Simulation summary

tetragonal WSi2 (I4/mmm) by MACE-MPA-0 (machine-learned potential) → unit cell volume 81.06 Å³, number of atoms in the cell 6
TiHfGe2 (P2/m, monoclinic) by optB88-vdW → unit cell volume 71.01 Å³, number of formula units Z 1, volume per atom 17.75 Å³
VCu2 (I4/mmm) by r²SCAN+D3(BJ)-ATM → unit cell volume 71.27 Å³, number of atoms in the cell 6
AgNi2La2 (P4/mbm, tetragonal) by SevenNet-0 (machine-learned potential) → unit cell volume 216.0 Å³, number of atoms in the cell 10
OsMnSr2O6 (P4/mmm, tetragonal) by PET-OMat-S (machine-learned potential) → unit cell volume 127.4 Å³, number of formula units Z 1
CrHo2O5 (C2/c, monoclinic) by r²SCAN+U → unit cell volume (64 atoms) 870.4 Å³, volume per atom 13.60 Å³
Ta4SSe7 (P3m1, trigonal) by LDA → unit cell volume 243.0 Å³, number of formula units Z 1
GaB3As3Bi (P3m1, trigonal) by PBEsol → unit cell volume 138.4 Å³, number of atoms in the cell 8, volume per atom 17.30 Å³